Computed values

compound	symmetry	theory	mean Bader charge (Ta) [e]	mean Bader charge (Ni) [e]	mean Bader charge (Ag) [e]
cubic TaNi$_4$Ag	F$\bar{4}$3m, No. 216	DFT-r2SCAN	1.45	-0.30	-0.24